DFT results

rhombohedral Ga4AlAs3Sb2 in R3m, #160 / PBEsol / volume 25.0 Å³ per atom
Zn2Cr5(PO4)6 in P-1 / r2SCAN+U / volume 10.9 Å³ per atom
hexagonal yttrium selenite in P63/m, #176 / r²SCAN / average Bader charge of Y 2.33 e / average Bader charge of Se 2.12 e / average Bader charge of O -1.23 e
Zn0.75Mg0.25GeO3 in R-3, random alloy / r²SCAN / ΔE_mix -0.8 meV per atom / regular solution parameter Ω -0.021 eV per shared site / mass density 5.94 g cm⁻³ / excess volume relative to Vegard's law 0.0 %
orthorhombic FeNiIr in Imm2, #44 / r²SCAN / Fe-3d N(EF) per eV per Fe atom 0.54 / Ni-3d N(EF) per eV per Ni atom 1.10 / Ir-5d N(EF) per eV per Ir atom 0.91
hexagonal SrAgP(10-12) on tetragonal Ca4As2O(001) / r2SCAN+rVV10 / interface separation energy 1.01 J m-2 / smallest cross-interface atomic separation 2.65 angstrom / interface dipole 0.83 eV
rhombohedral Na4Pa3UN8 in R-3m, #166 / r²SCAN / uranium 5f occupation number per atom 2.7 / band center ε_5f − E_VBM of occupied U states -1.42 eV / nitrogen 2p occupation number per atom 3.9 / band center ε_2p − E_VBM of occupied N states -2.74 eV
cubic Au(110) on hexagonal InN(11-20) / r2SCAN+rVV10 (remark: this method failed a lab check: work of separation) / interface separation energy 1.70 J m-2
Co0.5Zn0.5Pt in P4/mmm, random alloy / r²SCAN / E_form -0.35 eV atom⁻¹
tetragonal CuInSe2(103) on a tetragonal AgGaSe2(103) substrate, fit 2 / r2SCAN+rVV10 with HSE06 band edges (remark: not checked against measurements) / barrier height for holes going from CuInSe2 to AgGaSe2 0.30 eV / barrier height for electrons going from AgGaSe2 to CuInSe2 -0.35 eV
HfZr2Se6 in P-31m, P-31m order with 33% unlike pairs / rev-vdW-DF2 / calculated energy band gap 0.27 eV
cubic NpP2O7 / r2SCAN shifted to the HSE06 gap / n(0) 1.58 / electronic part of the relative permittivity (εel) 2.50 / refractive index at a wavelength of 589 nm 1.60 / Abbe no. 45 / absorption threshold for vertical transitions at α = 1 μm⁻¹ 3.97 eV / calculated absorption onset relative to the band gap 0.17 eV
RbSrCl3 in Pnma / r2SCAN+rVV10 / root-mean-square displacement of Rb along one axis at 0 K 0.062 angstrom / root-mean-square displacement of Sr along one axis at 0 K 0.048 angstrom / root-mean-square displacement of Cl along one axis at 0 K 0.072 angstrom
cubic W3Cu in Pm-3n, #223, lattice fixed to that of W3Al / LDA / near-Fermi-level density of states (DOS, window half-width ≈ 0.2 eV) 0.767 states/eV per atom
trigonal MgZn2N2 in P-3m1, #164, N on the Zn site (N_Zn) / r2SCAN with HSE06 band edges (remark: further charges may be stable) / (0/3+) CTL above the VBM 0.42 eV / (0/3+) CTL below the CBM 1.03 eV / (-/0) CTL above the VBM 0.87 eV / (-/0) CTL below the CBM 0.58 eV
cubic ZrRh7 in Fm-3m, #225 / r²SCAN / 11 component of the elastic stiffness tensor in Voigt notation 381 GPa / 12 component of the elastic stiffness tensor in Voigt notation 188 GPa / 44 component of the elastic stiffness tensor in Voigt notation 172 GPa